Calculated properties

With r²SCAN, we obtain for GaV₃C₂ (P6₃/mmc, no. 194) a vibrational Helmholtz free energy at 50 K of 71 meV per atom, a vibrational Helmholtz free energy at 100 K of 70 meV per atom, a vibrational Helmholtz free energy at 200 K of 63 meV per atom, a vibrational Helmholtz free energy at 298 K of 48 meV per atom, a vibrational Helmholtz free energy at 600 K of -31 meV per atom and a vibrational Helmholtz free energy at 1000 K of -192 meV per atom.

Calculations on Nd₂O₂Te (I4/mmm, no. 139) with r²SCAN yield a vibrational Helmholtz free energy at 50 K of 43 meV per atom, a vibrational Helmholtz free energy at 100 K of 39 meV per atom, a vibrational Helmholtz free energy at 200 K of 21 meV per atom, a vibrational Helmholtz free energy at 298 K of -6 meV per atom, a vibrational Helmholtz free energy at 600 K of -129 meV per atom and a vibrational Helmholtz free energy at 1000 K of -349 meV per atom.

With r2SCAN+U, we obtain for WYO₄ (C2, no. 5) a vibrational Helmholtz free energy at 50 K of 67 meV per atom, a vibrational Helmholtz free energy at 100 K of 65 meV per atom, a vibrational Helmholtz free energy at 200 K of 56 meV per atom, a vibrational Helmholtz free energy at 298 K of 40 meV per atom, a vibrational Helmholtz free energy at 600 K of -47 meV per atom and a vibrational Helmholtz free energy at 1000 K of -217 meV per atom.

Calculations on ZnRb₂Cs₂As₂ (R-3m, no. 166) with r2SCAN+rVV10 yield a vibrational Helmholtz free energy at 50 K of 13 meV per atom, a vibrational Helmholtz free energy at 100 K of 2 meV per atom, a vibrational Helmholtz free energy at 200 K of -35 meV per atom, a vibrational Helmholtz free energy at 298 K of -85 meV per atom, a vibrational Helmholtz free energy at 600 K of -280 meV per atom and a vibrational Helmholtz free energy at 1000 K of -599 meV per atom.

With r²SCAN, we obtain for Ba₇ScB₆O₁₈ (R-3, no. 148) a vibrational Helmholtz free energy at 50 K of 79 meV per atom, a vibrational Helmholtz free energy at 100 K of 76 meV per atom, a vibrational Helmholtz free energy at 200 K of 63 meV per atom, a vibrational Helmholtz free energy at 298 K of 43 meV per atom, a vibrational Helmholtz free energy at 600 K of -52 meV per atom and a vibrational Helmholtz free energy at 1000 K of -230 meV per atom.

Calculations on CrSmTeO₆ (P-31c, no. 163) with r2SCAN+U yield a vibrational Helmholtz free energy at 50 K of 72 meV per atom, a vibrational Helmholtz free energy at 100 K of 71 meV per atom, a vibrational Helmholtz free energy at 200 K of 63 meV per atom, a vibrational Helmholtz free energy at 298 K of 48 meV per atom, a vibrational Helmholtz free energy at 600 K of -32 meV per atom and a vibrational Helmholtz free energy at 1000 K of -193 meV per atom.

Calculations on Ni₃B₇O₁₃I (F-43c, no. 219) with r2SCAN+U yield a vibrational Helmholtz free energy at 50 K of 113 meV per atom, a vibrational Helmholtz free energy at 100 K of 112 meV per atom, a vibrational Helmholtz free energy at 200 K of 107 meV per atom, a vibrational Helmholtz free energy at 298 K of 97 meV per atom, a vibrational Helmholtz free energy at 600 K of 39 meV per atom and a vibrational Helmholtz free energy at 1000 K of -86 meV per atom.

Calculations on C₅H₉N₂NaO₆ (P-1, no. 2) with r2SCAN+rVV10 yield a vibrational Helmholtz free energy at 50 K of 192 meV per atom, a vibrational Helmholtz free energy at 100 K of 190 meV per atom, a vibrational Helmholtz free energy at 200 K of 183 meV per atom, a vibrational Helmholtz free energy at 298 K of 172 meV per atom, a vibrational Helmholtz free energy at 600 K of 115 meV per atom and a vibrational Helmholtz free energy at 1000 K of -1 meV per atom.

With r²SCAN, we obtain for MgSrP₃O₂N₅ (P2₁/c, no. 14) a vibrational Helmholtz free energy at 50 K of 101 meV per atom, a vibrational Helmholtz free energy at 100 K of 100 meV per atom, a vibrational Helmholtz free energy at 200 K of 94 meV per atom, a vibrational Helmholtz free energy at 298 K of 82 meV per atom, a vibrational Helmholtz free energy at 600 K of 18 meV per atom and a vibrational Helmholtz free energy at 1000 K of -118 meV per atom.

Calculations on FeMg₂F₆ (P4₂/mnm, no. 136) with r2SCAN+U yield a vibrational Helmholtz free energy at 50 K of 56 meV per atom, a vibrational Helmholtz free energy at 100 K of 55 meV per atom, a vibrational Helmholtz free energy at 200 K of 46 meV per atom, a vibrational Helmholtz free energy at 298 K of 29 meV per atom, a vibrational Helmholtz free energy at 600 K of -63 meV per atom and a vibrational Helmholtz free energy at 1000 K of -241 meV per atom.

Calculations on NiCoSi₄ (R-3m, no. 166) with r²SCAN yield a vibrational Helmholtz free energy at 50 K of 56 meV per atom, a vibrational Helmholtz free energy at 100 K of 55 meV per atom, a vibrational Helmholtz free energy at 200 K of 47 meV per atom, a vibrational Helmholtz free energy at 298 K of 31 meV per atom, a vibrational Helmholtz free energy at 600 K of -56 meV per atom and a vibrational Helmholtz free energy at 1000 K of -230 meV per atom.

Calculations on MnLaSbO (P4/nmm, no. 129) with r²SCAN yield a vibrational Helmholtz free energy at 50 K of 34 meV per atom, a vibrational Helmholtz free energy at 100 K of 30 meV per atom, a vibrational Helmholtz free energy at 200 K of 11 meV per atom, a vibrational Helmholtz free energy at 298 K of -19 meV per atom, a vibrational Helmholtz free energy at 600 K of -152 meV per atom and a vibrational Helmholtz free energy at 1000 K of -387 meV per atom.

With r²SCAN, we obtain for Sr6Ru3O14 (P3) a vibrational Helmholtz free energy at 50 K of 55 meV per atom, a vibrational Helmholtz free energy at 100 K of 52 meV per atom, a vibrational Helmholtz free energy at 200 K of 39 meV per atom, a vibrational Helmholtz free energy at 298 K of 17 meV per atom, a vibrational Helmholtz free energy at 600 K of -88 meV per atom and a vibrational Helmholtz free energy at 1000 K of -284 meV per atom.

With r²SCAN, we obtain for RbO2H2F (P-421m) a vibrational Helmholtz free energy at 50 K of 141 meV per atom, a vibrational Helmholtz free energy at 100 K of 137 meV per atom, a vibrational Helmholtz free energy at 200 K of 123 meV per atom, a vibrational Helmholtz free energy at 298 K of 102 meV per atom, a vibrational Helmholtz free energy at 600 K of 8 meV per atom and a vibrational Helmholtz free energy at 1000 K of -161 meV per atom.

Calculations on AlPt₂Mg₃ (Fd-3m, no. 227) with r²SCAN yield a vibrational Helmholtz free energy at 50 K of 36 meV per atom, a vibrational Helmholtz free energy at 100 K of 32 meV per atom, a vibrational Helmholtz free energy at 200 K of 15 meV per atom, a vibrational Helmholtz free energy at 298 K of -12 meV per atom, a vibrational Helmholtz free energy at 600 K of -137 meV per atom and a vibrational Helmholtz free energy at 1000 K of -363 meV per atom.

Calculations on CrN₂ (P-6m2, no. 187) with r²SCAN yield a vibrational Helmholtz free energy at 50 K of 113 meV per atom, a vibrational Helmholtz free energy at 100 K of 112 meV per atom, a vibrational Helmholtz free energy at 200 K of 110 meV per atom, a vibrational Helmholtz free energy at 298 K of 104 meV per atom, a vibrational Helmholtz free energy at 600 K of 60 meV per atom and a vibrational Helmholtz free energy at 1000 K of -49 meV per atom.